First-principles data

Q: What does PBEsol+DMFT give for AgNb2 (#129)?
A: The γel is 5.994 mJ/(mol K²).

Task: estimate the PBEsol+DMFT result for BaCoFeP2 (#119).
Answer: γel 5.605 mJ/(mol K²)

Q: What does r2SCAN give for Bi7C12La21Mo8 (#225)?
A: The energy above the convex hull is 0.0 meV atom⁻¹, the cohesive energy per atom is 5.51 eV atom⁻¹, the DOS(EF) is 0.59 per eV per atom, the band value of the electronic specific heat coefficient is 66.2 mJ/(mol K²), the mass density is 7.20 g/cc and the formation enthalpy with spin-orbit coupling is -0.605 eV atom⁻¹.

Q: What does r2SCAN give for Fe4ZnZr (#216)?
A: The energy above the convex hull is 93 meV atom⁻¹, the cohesive energy per atom is 4.36 eV atom⁻¹, the DOS(EF) is 1.25 per eV per atom, the band value of the electronic specific heat coefficient is 17.76 mJ/(mol K²) and the mass density is 7.64 g/cc.